Computed values

Calculations on ZnLaAsO [R$\bar{3}$m, #166] with r²SCAN yield a ratio of bulk modulus to shear modulus of 1.89, a longitudinal elastic wave velocity (v$_{l}$) of 4.94 km/s, a transverse elastic wave velocity v$_{t}$ of 2.75 km/s, a Debye velocity of 3.07 km/s, a T$_{Debye}$ of 339 K and an amorphous limit of the lattice thermal conductivity of 0.80 W/m·K.

With r2SCAN+rVV10, we obtain for SnGeSe2 [Pmc21] a ratio of bulk modulus to shear modulus of 1.46, a longitudinal elastic wave velocity (v$_{l}$) of 3.17 km/s, a transverse elastic wave velocity v$_{t}$ of 1.90 km/s, a Debye velocity of 2.10 km/s, a T$_{Debye}$ of 213 K and an amorphous limit of the lattice thermal conductivity of 0.45 W/m·K.

Calculations on Ac$_{2}$O$_{2}$Se [P$\bar{3}$m1, #164] with r²SCAN yield a ratio of bulk modulus to shear modulus of 1.93, a longitudinal elastic wave velocity (v$_{l}$) of 4.30 km/s, a transverse elastic wave velocity v$_{t}$ of 2.38 km/s, a Debye velocity of 2.65 km/s, a T$_{Debye}$ of 277 K and an amorphous limit of the lattice thermal conductivity of 0.62 W/m·K.

Calculations on In$_{4}$Mg$_{4}$Ca$_{5}$ [I4/m, #87] with r²SCAN (remark: metallic, and in good metals electrons carry most of the heat) yield a ratio of bulk modulus to shear modulus of 2.58, a longitudinal elastic wave velocity (v$_{l}$) of 4.02 km/s, a transverse elastic wave velocity v$_{t}$ of 2.03 km/s, a Debye velocity of 2.28 km/s, a T$_{Debye}$ of 221 K and an amorphous limit of the lattice thermal conductivity of 0.48 W/m·K.

Calculations on Na3ErCl6 [P21/c] with r2SCAN+rVV10 yield a ratio of bulk modulus to shear modulus of 2.06, a longitudinal elastic wave velocity (v$_{l}$) of 3.68 km/s, a transverse elastic wave velocity v$_{t}$ of 2.00 km/s, a Debye velocity of 2.23 km/s, a T$_{Debye}$ of 230 K and an amorphous limit of the lattice thermal conductivity of 0.51 W/m·K.

With r²SCAN, we obtain for Ta2Ru3Si2 [R3m] a ratio of bulk modulus to shear modulus of 2.24, a longitudinal elastic wave velocity (v$_{l}$) of 5.96 km/s, a transverse elastic wave velocity v$_{t}$ of 3.15 km/s, a Debye velocity of 3.52 km/s, a T$_{Debye}$ of 422 K and an amorphous limit of the lattice thermal conductivity of 1.1 W/m·K.

Calculations on Pd$_{2}$AgO$_{4}$ [Fd$\bar{3}$m, #227] with r²SCAN (remark: metallic, and in good metals electrons carry most of the heat) yield a ratio of bulk modulus to shear modulus of 11.1, a longitudinal elastic wave velocity (v$_{l}$) of 4.84 km/s, a transverse elastic wave velocity v$_{t}$ of 1.37 km/s, a Debye velocity of 1.57 km/s, a T$_{Debye}$ of 200 K and an amorphous limit of the lattice thermal conductivity of 0.78 W/m·K.

With r2SCAN+U, we obtain for GdMo16O44 [P1] a ratio of bulk modulus to shear modulus of 1.29, a longitudinal elastic wave velocity (v$_{l}$) of 4.19 km/s, a transverse elastic wave velocity v$_{t}$ of 2.59 km/s, a Debye velocity of 2.85 km/s, a T$_{Debye}$ of 339 K and an amorphous limit of the lattice thermal conductivity of 0.83 W/m·K.

With r2SCAN+rVV10, we obtain for Ba3SrS [Pm-3m] (remark: metallic, and in good metals electrons carry most of the heat) a ratio of bulk modulus to shear modulus of 1.76, a longitudinal elastic wave velocity (v$_{l}$) of 3.04 km/s, a transverse elastic wave velocity v$_{t}$ of 1.73 km/s, a Debye velocity of 1.92 km/s, a T$_{Debye}$ of 154 K and an amorphous limit of the lattice thermal conductivity of 0.26 W/m·K.

Calculations on PtVS4 [P1] with r2SCAN+rVV10 yield a ratio of bulk modulus to shear modulus of 1.85, a longitudinal elastic wave velocity (v$_{l}$) of 3.68 km/s, a transverse elastic wave velocity v$_{t}$ of 2.07 km/s, a Debye velocity of 2.30 km/s, a T$_{Debye}$ of 256 K and an amorphous limit of the lattice thermal conductivity of 0.61 W/m·K.

Calculations on FeGeO3 [C2/c] with r2SCAN+U yield a ratio of bulk modulus to shear modulus of 2.98, a longitudinal elastic wave velocity (v$_{l}$) of 5.68 km/s, a transverse elastic wave velocity v$_{t}$ of 2.73 km/s, a Debye velocity of 3.07 km/s, a T$_{Debye}$ of 396 K and an amorphous limit of the lattice thermal conductivity of 1.2 W/m·K.

With r²SCAN, we obtain for PtMo$_{4}$Ta$_{5}$ [P4/mmm, #123] (remark: metallic, and in good metals electrons carry most of the heat) a ratio of bulk modulus to shear modulus of 3.01, a longitudinal elastic wave velocity (v$_{l}$) of 4.88 km/s, a transverse elastic wave velocity v$_{t}$ of 2.34 km/s, a Debye velocity of 2.64 km/s, a T$_{Debye}$ of 307 K and an amorphous limit of the lattice thermal conductivity of 0.82 W/m·K.

With r²SCAN, we obtain for CuMoHf [P4/nmm, #129] (remark: metallic, and in good metals electrons carry most of the heat) a ratio of bulk modulus to shear modulus of 2.16, a longitudinal elastic wave velocity (v$_{l}$) of 4.95 km/s, a transverse elastic wave velocity v$_{t}$ of 2.65 km/s, a Debye velocity of 2.96 km/s, a T$_{Debye}$ of 349 K and an amorphous limit of the lattice thermal conductivity of 0.89 W/m·K.

With r2SCAN+U, we obtain for SnCrSbO$_{6}$ [P4$_{2}$nm, #102] a ratio of bulk modulus to shear modulus of 1.96, a longitudinal elastic wave velocity (v$_{l}$) of 7.55 km/s, a transverse elastic wave velocity v$_{t}$ of 4.16 km/s, a Debye velocity of 4.63 km/s, a T$_{Debye}$ of 616 K and an amorphous limit of the lattice thermal conductivity of 1.8 W/m·K.

With r2SCAN+rVV10, we obtain for ErCl3 [C2/m] a ratio of bulk modulus to shear modulus of 1.98, a longitudinal elastic wave velocity (v$_{l}$) of 2.43 km/s, a transverse elastic wave velocity v$_{t}$ of 1.33 km/s, a Debye velocity of 1.49 km/s, a T$_{Debye}$ of 144 K and an amorphous limit of the lattice thermal conductivity of 0.30 W/m·K.

With r²SCAN, we obtain for Zr2NiPdAu2In2 [P-4m2] (remark: metallic, and in good metals electrons carry most of the heat) a ratio of bulk modulus to shear modulus of 5.31, a longitudinal elastic wave velocity (v$_{l}$) of 4.04 km/s, a transverse elastic wave velocity v$_{t}$ of 1.57 km/s, a Debye velocity of 1.78 km/s, a T$_{Debye}$ of 202 K and an amorphous limit of the lattice thermal conductivity of 0.58 W/m·K.

With r2SCAN+rVV10, we obtain for InBa$_{7}$Sb$_{2}$O$_{2}$ [I4/mmm, #139] (remark: metallic, and in good metals electrons carry most of the heat) a ratio of bulk modulus to shear modulus of 1.78, a longitudinal elastic wave velocity (v$_{l}$) of 3.50 km/s, a transverse elastic wave velocity v$_{t}$ of 1.98 km/s, a Debye velocity of 2.20 km/s, a T$_{Debye}$ of 201 K and an amorphous limit of the lattice thermal conductivity of 0.39 W/m·K.

With r²SCAN, we obtain for RhCa$_{7}$N$_{6}$ [Ibam, #72] a ratio of bulk modulus to shear modulus of 1.82, a longitudinal elastic wave velocity (v$_{l}$) of 6.68 km/s, a transverse elastic wave velocity v$_{t}$ of 3.76 km/s, a Debye velocity of 4.18 km/s, a T$_{Debye}$ of 494 K and an amorphous limit of the lattice thermal conductivity of 1.2 W/m·K.

Calculations on AlZnAu$_{4}$Sc$_{2}$ [R$\bar{3}$m, #166] with r²SCAN (remark: metallic, and in good metals electrons carry most of the heat) yield a ratio of bulk modulus to shear modulus of 7.17, a longitudinal elastic wave velocity (v$_{l}$) of 3.58 km/s, a transverse elastic wave velocity v$_{t}$ of 1.23 km/s, a Debye velocity of 1.40 km/s, a T$_{Debye}$ of 160 K and an amorphous limit of the lattice thermal conductivity of 0.50 W/m·K.

With r²SCAN, we obtain for Pt4Ge3Si [Pm] (remark: metallic, and in good metals electrons carry most of the heat) a ratio of bulk modulus to shear modulus of 2.57, a longitudinal elastic wave velocity (v$_{l}$) of 4.33 km/s, a transverse elastic wave velocity v$_{t}$ of 2.19 km/s, a Debye velocity of 2.46 km/s, a T$_{Debye}$ of 290 K and an amorphous limit of the lattice thermal conductivity of 0.76 W/m·K.

With r²SCAN, we obtain for Ti$_{6}$C$_{2}$ON$_{3}$ [C2/m, #12] (remark: metallic, and in good metals electrons carry most of the heat) a ratio of bulk modulus to shear modulus of 1.38, a longitudinal elastic wave velocity (v$_{l}$) of 10.0 km/s, a transverse elastic wave velocity v$_{t}$ of 6.07 km/s, a Debye velocity of 6.70 km/s, a T$_{Debye}$ of 934 K and an amorphous limit of the lattice thermal conductivity of 2.7 W/m·K.

With r2SCAN+rVV10, we obtain for La$_{6}$As$_{5}$Se [C2/m, #12] (remark: metallic, and in good metals electrons carry most of the heat) a ratio of bulk modulus to shear modulus of 1.65, a longitudinal elastic wave velocity (v$_{l}$) of 4.65 km/s, a transverse elastic wave velocity v$_{t}$ of 2.69 km/s, a Debye velocity of 2.99 km/s, a T$_{Debye}$ of 289 K and an amorphous limit of the lattice thermal conductivity of 0.59 W/m·K.

Calculations on Au$_{4}$Sr$_{2}$Ba [Immm, #71] with r²SCAN (remark: metallic, and in good metals electrons carry most of the heat) yield a ratio of bulk modulus to shear modulus of 2.35, a longitudinal elastic wave velocity (v$_{l}$) of 2.84 km/s, a transverse elastic wave velocity v$_{t}$ of 1.48 km/s, a Debye velocity of 1.66 km/s, a T$_{Debye}$ of 160 K and an amorphous limit of the lattice thermal conductivity of 0.34 W/m·K.

With r2SCAN+U, we obtain for MnZnMg$_{14}$O$_{16}$ [Pmmm, #47] a ratio of bulk modulus to shear modulus of 1.35, a longitudinal elastic wave velocity (v$_{l}$) of 9.20 km/s, a transverse elastic wave velocity v$_{t}$ of 5.61 km/s, a Debye velocity of 6.20 km/s, a T$_{Debye}$ of 873 K and an amorphous limit of the lattice thermal conductivity of 2.5 W/m·K.